Calculations on PdAsS (Pmn2₁) with r²SCAN yield a theoretical density of 6.40 g cm⁻³, an energy relative to competing phases of 26 meV per atom, a cohesive energy (E_coh) of 3.69 eV atom⁻¹ and an electronic density of states at the Fermi level N(E_F) of 0.55 per eV per atom.

With optB86b-vdW, we obtain for GaGeSe (P3̄m1) a theoretical density of 4.99 g cm⁻³ and an energy relative to competing phases of 11 meV per atom.

With r²SCAN, we obtain for Fe₃HfN₄ (R3m) a theoretical density of 7.32 g cm⁻³ and a cohesive energy (E_coh) of 5.52 eV atom⁻¹.

With r²SCAN, we obtain for Na₆Mg₂(CO₃)₄(SO₄) (Fd3̄) a theoretical density of 2.62 g cm⁻³, an energy relative to competing phases of -4 meV per atom and a cohesive energy (E_coh) of 5.09 eV atom⁻¹. When it is measured, the density is 2.588 g/cm³ (tychite, artificial crystals, suspension).